Computed values

DFT-PBEsol run on tetragonal intermetallic Fe2CoPd (P4/mmm) finished: unit cell volume (4 atoms) = 48.30 Å³
PBE+U run on monoclinic vanadium bismuth oxide V4BiO10 (C2/m) finished: volume of the unit cell (Z = 4) = 765.6 Å³, volume per atom = 12.76 Å³
SevenNet-0 (machine-learned potential) run on rhombohedral Hg4Pb3Se2Te5 (R3m) finished: unit cell volume (hexagonal axes, 42 atoms) = 1652 Å³
HSEsol run on MgSO4 (I-4) finished: unit cell volume = 209.7 Å³, number of formula units Z = 2
DFT (LDA) run on trigonal ruthenium nickel germanide RuNi2Ge6 (P-3m1) finished: volume of the unit cell (Z = 1) = 139.6 Å³
DFT-r2SCAN run on cubic intermetallic PuMg2 (Fd-3m) finished: cell volume V = 625.9 Å³, number of atoms in the cell = 24
r2SCAN+rVV10 run on tetragonal rubidium silver vanadium sulfide RbAg2VS4 (I-42m) finished: unit cell volume = 375.7 Å³, number of formula units Z = 2
DFT-PBEsol run on monoclinic yttrium scandium aluminum nitride YScAl3N5 (Cm) finished: conventional cell volume = 207.8 Å³, number of atoms in the cell = 20
rev-vdW-DF2 run on 2H-VS2 (P63/mmc) finished: volume of the conventional unit cell = 102.2 Å³, number of formula units Z = 2
DFT-r2SCAN run on rock-salt CaS (Fm-3m) finished: volume of the unit cell (Z = 4) = 185.4 Å³
N12 run on tetragonal intermetallic YPtZnAl2 (I4mm) finished: cell volume (Z = 2) = 181.1 Å³
PET-OMat-S (machine-learned potential) run on tetragonal titanium niobium silicide Ti2NbSi2 (P4/mbm) finished: unit cell volume = 155.8 Å³, number of atoms in the cell = 10
SCAN+rVV10 run on cubic intermetallic NbCu5 (F-43m) finished: volume of the unit cell (Z = 4) = 296.1 Å³
DFT-r2SCAN run on tetragonal actinium thorium titanium nitride Ac5Th3Ti4N14 (P4mm) finished: cell volume (Z = 1) = 408.2 Å³, volume per atom = 15.70 Å³
PET-MAD-S 1.6 (machine-learned potential) run on orthorhombic rhodium indium germanide Rh2InGe3 (Fmm2) finished: unit cell volume (24 atoms) = 399.9 Å³
DFT (LDA) run on Y2Zr3Ge4 (Pnma) finished: volume of the conventional unit cell (Z = 4) = 714.6 Å³
DFT-r2SCAN run on tetragonal intermetallic CrMn2Pd (P4/mmm) finished: unit-cell volume (Z = 1) = 57.92 Å³
DFT-r2SCAN run on rhombohedral strontium gold phosphide SrAu4P2 (R-3m) finished: unit-cell volume (hexagonal axes, 21 atoms) = 420.8 Å³, volume per atom = 20.04 Å³
EAM (force field) run on cubic intermetallic NiAl2 (Fm-3m) finished: cell volume (Z = 4) = 203.5 Å³
LAK run on ceria (CeO2) (Fm-3m) finished: unit cell volume (Z = 4) = 165.7 Å³, volume per atom = 13.81 Å³
r2SCAN+D4 run on rhombohedral BrCl4P (R3m) finished: unit-cell volume (hexagonal axes, Z = 3) = 551.7 Å³
PET-OMAD-S (machine-learned potential) run on trigonal intermetallic La2Pd6Sn (P-3m1) finished: unit-cell volume = 175.6 Å³, number of atoms in the cell = 9
SevenNet-l3i5+D3(BJ) (machine-learned potential) run on trigonal CeCuHSi (P-3m1) finished: cell volume = 119.0 Å³, number of atoms in the cell = 8
DFT-PBEsol run on Sr2BiSbO2Te3 (Cm) finished: volume of the conventional unit cell = 485.3 Å³, number of atoms in the cell = 18, volume per atom = 26.96 Å³
DFT-PBE run on cubic lead(II) chloride (Fm-3m) finished: cell volume = 351.7 Å³, number of formula units Z = 4
r2SCAN+SOC run on tetragonal rubidium gallium fluoride Rb2GaF5 (P4/mmm) finished: cell volume = 149.8 Å³, number of atoms in the cell = 8
SevenNet-l3i5+D3(BJ) (machine-learned potential) run on monoclinic O8Si3Sn (C2/m) finished: cell volume = 212.4 Å³, number of formula units Z = 2
MACE-MPA-0 (machine-learned potential) run on titanium dioxide(B) finished: volume of the conventional unit cell (24 atoms) = 295.3 Å³, volume per atom = 12.31 Å³
DFT-r2SCAN run on tetragonal GeSiW (I4mm) finished: volume of the conventional unit cell (Z = 2) = 85.35 Å³, volume per atom = 14.23 Å³
SevenNet-0 (machine-learned potential) run on tetragonal Ag2MgSe4Si (I-42m) finished: cell volume V (Z = 2) = 381.9 Å³
r2SCAN+U run on monoclinic titanium tungsten oxide TiW18O38 (C2/m) finished: unit cell volume = 1318 Å³, number of atoms in the cell = 114
MACE-MPA-0 (machine-learned potential) run on CaF2-type Ga2Pt finished: cell volume V = 216.9 Å³, number of atoms in the cell = 12